Calculated properties

CsCl-type TmZn
functional: PBE+D3
bulk modulus: 71 GPa
observed: bulk modulus = 70.7 GPa (300 K)

Er2 Eu1 S4 in Pnma
functional: r²SCAN
bulk modulus: 66 GPa

Pt1 Ru2 in R-3m
functional: r²SCAN
bulk modulus: 310 GPa

Ga3 Ti2 in P4/m
functional: r²SCAN
bulk modulus: 119 GPa

monticellite (CaMgSiO4) in Pnma
functional: r2SCAN+D3
bulk modulus: 114 GPa
observed: bulk modulus = 113 GPa (monticellite, 300 K)

O2 Pd1 Rb2 in Immm
functional: MACE-MPA-0 (machine-learned potential)
bulk modulus: 44 GPa

Al1 Ga1 Mn1 O4 in Cmcm
functional: r2SCAN+U
bulk modulus: 149 GPa

Y2SnTe in P4/mmm
functional: r2SCAN+rVV10
bulk modulus: 63 GPa

Nb1 Ni1 Ta1 in Fmmm
functional: r²SCAN
bulk modulus: 218 GPa

C1 Ca2 Ga2 Ru2 in C2/m
functional: r²SCAN
bulk modulus: 76 GPa

η2-CuAl in C2/m
functional: r²SCAN
bulk modulus: 127 GPa

Bi1 Cl6 Yb1 in C2
functional: r2SCAN+rVV10
bulk modulus: 12 GPa